compound & space group & system & theory & remark & result \\
\hline
monoclinic Tl$_3$CmBr$_6$ & P2$_1$/c, No. 14 & - & r2SCAN+rVV10 & - & mean net atomic charge of Tl from Bader analysis 0.70 e; mean net Bader charge per curium atom 1.93 e; mean net atomic charge of Br from Bader analysis -0.67 e \\
rhombohedral In$_4$CdAs$_4$Se & R3m, No. 160 & - & r2SCAN+rVV10 & - & basal-plane hole effective mass 0.42 m0; m$_h$* (∥ c) 7.7 m0 \\
a-Hf$_{0.44}$Y$_{0.35}$Ti$_{0.21}$O$_{1.82}$ & - & - & r2SCAN+rVV10 & a learned potential made the glass; this method failed its lab check; its conductivities tend to be low & thermal conductivity (Allen-Feldman, 600 K) 1.01 W/(m·K) \\
triclinic ordered Hf$_{0.875}$Ti$_{0.125}$O$_2$ & P1, No. 1 & point defect Ti$_{i}$ & r2SCAN with HSE06 band edges & further charges may be stable & no. of unpaired electrons for defect charge +4 0.00; no. of unpaired electrons for defect charge +3 1 \\
NaLiCa4Sb2O2 & P-4m2 & (102) surface & r2SCAN+rVV10 & may be polar & surface energy per unit area 0.87 J m⁻² \\
triclinic C$_{16}$H$_4$F$_{10}$N$_4$ & P$\bar{1}$, No. 2 & - & r2SCAN+rVV10 & - & energy above the convex hull 212 meV per atom; cohesion energy 5.37 eV atom⁻¹; volumetric mass density 2.10 g/cc \\
monoclinic GaZnAu$_2$Cu & P2$_1$/m, No. 11 & - & r2SCAN meta-GGA & - & mean net atomic charge of Cu from Bader analysis 0.19 e; mean net atomic charge of Au from Bader analysis -0.63 e; mean net atomic charge of Zn from Bader analysis 0.51 e; mean net atomic charge of Ga from Bader analysis 0.55 e \\
Y2RuAg2 & I4/mmm & - & r2SCAN meta-GGA & - & Bader volume averaged over Y sites 15.4 Å3; Bader volume averaged over Ru sites 27.5 Å3; Bader volume averaged over Ag sites 22.4 Å3 \\
orthorhombic Ce$_3$B$_2$N$_4$ & Immm, No. 71 & (1 0 0) surface plane & r2SCAN meta-GGA & - & surface energy per unit area 1.52 J m⁻² \\
GaSb3(PO4)6 & R3 & at 600 K & r2SCAN meta-GGA & - & median heat-carrier MFP 6.1 nm; median v$_g$ (heat carriers) 3.2 km/s; median lifetime of heat-carrying phonons 2.0 ps \\
Y3RhPt2ZnSn2 & Amm2 & - & r2SCAN meta-GGA & - & ρλ along the worst axis 27.0 ×10⁻¹⁶ Ω m² \\
Ta2AlGaB2 & Pm & - & GGA-PBEsol & doubtful: it relaxed to a cell whose proportions differ from the given one's by over 8% & volume per atom 12.3 Å³/atom \\
monoclinic C$_6$H$_{14}$N$_8$NiO$_2$ & P2$_1$/c, No. 14 & - & r2SCAN+rVV10 & - & V$_{zz}$(Ni) -9.49 ×10²¹ V/m²; quadrupole asymmetry parameter for nickel 0.98; Ni quadrupolar coupling magnitude 37.2 MHz; highest-frequency Ni NQR line 21.4 MHz; V$_{zz}$(O) -20.9 ×10²¹ V/m²; quadrupole asymmetry parameter for oxygen 0.71 \\
tetragonal AuMnSc$_2$C & P4/mmm, No. 123 & - & MACE-MPA-0 (machine-learned potential) & not the ground state & enthalpy of formation -0.55 eV atom⁻¹ \\
monoclinic HgMnSe$_2$O$_8$ & C2/m, No. 12 & - & r2SCAN+U & - & energy above the convex hull 28 meV per atom; volumetric mass density 5.16 g/cc; spin-orbit-corrected formation energy per atom -0.999 eV atom⁻¹ \\
monoclinic InCdCsI$_4$ & P2$_1$/m, No. 11 & - & r2SCAN+rVV10 & - & enthalpy of formation -0.95 eV atom⁻¹ \\
rhombohedral Rb$_3$SbO$_3$Se & R3c, No. 161 & - & r2SCAN+rVV10 & - & enthalpy of formation -1.53 eV atom⁻¹ \\
TiSi2 on Si(001), with segregated Sb & - & - & r2SCAN meta-GGA & - & interface energy 1.57 J m⁻² \\
monoclinic Tl$_5$NaBr$_6$ & C2/m, No. 12 & - & r2SCAN+rVV10 & - & energy above the convex hull 35 meV per atom; cohesion energy 2.88 eV atom⁻¹; volumetric mass density 6.20 g/cc; spin-orbit-corrected formation energy per atom -0.990 eV atom⁻¹ \\
tetragonal YLaC$_4$ & P4/nmm, No. 129 & 2 + 2 superlattice & r2SCAN-L & - & volume per atom 15.5 Å³/atom \\
rhombohedral Cu$_5$Si & R32, No. 155 & - & r2SCAN meta-GGA & - & average DOS within approximately ±0.2 eV of the Fermi level 0.273 states/eV per atom \\
monoclinic Ag1 Ca1 Sc1 Te3 & P21/m & - & r2SCAN+rVV10 & - & m$_e$* 0.47 m0 \\
orthorhombic HfCuKSe$_2$S & Cmcm, No. 63 & at 300 K & r2SCAN meta-GGA & - & v$_{median}$ of heat carriers along the axis of smallest κ 1.4 km/s; median τ of heat-carrying phonons along the direction of lowest κ 16 ps \\
olivine-type Mg$_2$SiSe$_4$ & - & point defect P$_{Si}$ & r2SCAN with HSE06 band edges & further charges may be stable & 0–0 transition energy for hole capture starting from charge state -1 1.69 eV; relaxation energy for hole capture in charge state -1 0.89 eV; mean phonon energy ħω for hole capture at q = -1 16 meV; lower bound on the electron–phonon coupling strength (Huang–Rhys S) for hole capture at defect charge -1 54.2; classical energy barrier for hole capture by multiphonon emission at charge -1 0.18 eV; peak photon energy emitted if hole capture by the -1 charge state is radiative 0.80 eV \\